With r²SCAN+rVV10 with HSE06 band edges, we obtain for a bilayer with MoSi$_2$N$_4$ on top of GeI$_2$ (remark: this method failed a lab check: barrier for holes) a valence band step from MoSi$_2$N$_4$ to GeI$_2$ of -0.256 eV.
With r²SCAN+rVV10 with HSE06 band edges, we obtain for a bilayer with SnSe on top of BiBrTe (remark: unreliable, as it has next to no gap; this method failed a lab check: barrier for holes) a valence band step from SnSe to BiBrTe of -1.204 eV.
Calculations on MoSSe on PtTeS with r²SCAN+rVV10 with HSE06 band edges (remark: this method failed a lab check: barrier for holes) yield a valence band step from MoSSe to PtTeS of -0.739 eV.
With r²SCAN+rVV10 with HSE06 band edges, we obtain for a bilayer with PtSeS on top of WSeTe (remark: unreliable, as it has next to no gap; this method failed a lab check: barrier for holes) a valence band step from PtSeS to WSeTe of 1.84 eV.
With r²SCAN+rVV10 with HSE06 band edges, we obtain for MoTeS on HgI2 (remark: this method failed a lab check: barrier for holes) a valence band step from MoTeS to HgI$_2$ of -0.220 eV.
With r²SCAN+rVV10 with HSE06 band edges, we obtain for a bilayer with WSeS on top of SnS (remark: this method failed a lab check: barrier for holes) a valence band step from WSeS to SnS of 0.723 eV.